We ran r²SCAN+D4 on BiAu3S3 (R-3c) and found that its density is 8.88 g/cm³, its energy above competing phases is 57 meV/atom and its states at Fermi level is 0.01 per eV per atom.

When rock-salt LuS is calculated with isotropic Eliashberg theory in PBEsol, the superconducting temperature by isotropic Eliashberg theory is 3.1 K.

When chalcopyrite AgGaTe₂ is calculated with GGA-PBEsol (remark: without LO-TO splitting), the top optical phonon is 201 cm⁻¹.

We ran r²SCAN+rVV10 on CaSi5P5F2 (R3m) and found that its volume is 19 Å³ per atom.

We ran r2SCAN meta-GGA on tetragonal Cu₃PdTaTe₄ (P4̄2m, #111) and found that its net moment is 0.0 μB per atom.

We ran r²SCAN+rVV10 on cubic AsBa₂Cl (Fd3̄m, #227) and found that its net moment is 0.0 μB per atom.

We ran r²SCAN, from the Fermi surface on rhombohedral BePd₇ (R3, #146) and found that its mean plasma frequency is 2.10 eV.

When monoclinic Ag₂Rb₂SiTe₄ (P2/c, #13) is calculated with HSE06 hybrid DFT, the calculated least direct gap is 2.09 eV.

When KNb(BO3)2 (R-3c) is calculated with r²SCAN+rVV10, the energy of formation is -2.7 eV per atom.

When L10 HgPt is calculated with r2SCAN meta-GGA, the product of λ and the phonons' mean square energy is 16.6 meV² and the logarithmic mean energy of the phonons that couple in r2SCAN is 8.0 meV.

We ran HSEsol on tetragonal BeGa₂S₄ (I4̄, #82) and found that its calculated least direct gap is 3.75 eV, its density is 3.52 g/cm³ and its energy above competing phases is 6 meV/atom.

When cubic Al₃N₄Ti (Pm3̄m, #221) (lattice fixed to that of TiGa₃N₄) is calculated with SCAN, the density of states within about 0.2 eV of the Fermi level is 0.215 states/eV per atom, the spin polarisation near the Fermi level is 18.78 % and the largest spin moment on one atom is 0.328 μB.

When orthorhombic RbTe (Pbam, #55) is calculated with r²SCAN+rVV10, the density is 4.58 g/cm³, the energy above competing phases is -26 meV/atom and the cohesive energy is 2.70 eV/atom.

We ran GGA-PBEsol on hexagonal B₂Nb and found that its elastic constant C13 is 196.6 GPa, its elastic constant C33 is 463.6 GPa, its elastic constant C44 is 235.2 GPa, its Poisson's ratio (Hill average) is 0.210, its longitudinal speed of sound in a polycrystal is 9.217 km/s and its transverse speed of sound in a polycrystal is 5.583 km/s.

When RbAu2TaTe4 (P2) is calculated with r2SCAN meta-GGA, the volume is 37 Å³ per atom.

When RbNaCr2O4 (R-3m) is calculated with r²SCAN+U, the energy of formation is -2.1 eV per atom.

When tetragonal AlBN₂ (P4̄m2, #115) (+1.5% (001) biaxial strain) is calculated with GGA-PBEsol, the elastic constant C33 is 469.6 GPa, the elastic constant C44 is 210.2 GPa, the energy relative to the unstrained cell is 5.276 meV/atom, the mean in-plane stress, positive in tension is 6.911 GPa, the Poisson's ratio (Hill average) is 0.215 and the longitudinal speed of sound in a polycrystal is 12.04 km/s.

We ran linear response in PBEsol on Li2MoAgB4 (P-6m2) and found that its electron-phonon coupling λ is 0.41.

We ran RPBE on Hf2TiTaN4 (I-4m2) and found that its volume is 11 Å³ per atom.

When orthorhombic B₂Co₂Mg (Cmmm, #65) is calculated with r2SCAN meta-GGA, the volume is 10 Å³ per atom.

When a (110)-oriented cubic RhSn surface (P2₁3, #198) is calculated with r2SCAN meta-GGA, the work function is 4.7 eV.

When CaAl2Si2-type BaMg2As2 (P-3m1) is calculated with mBJ, the mean electron mass is 0.42 electron masses.

When TlGeI3 (R3m) is calculated with optB86b-vdW, the density is 5.30 g/cm³ and the energy above competing phases is 86 meV/atom.

We ran r²SCAN+rVV10 on tetragonal CuRhTe (P4/nmm, #129) and found that its density is 9.89 g/cm³, its cohesive energy is 4.18 eV/atom and its states at Fermi level is 0.549 per eV per atom.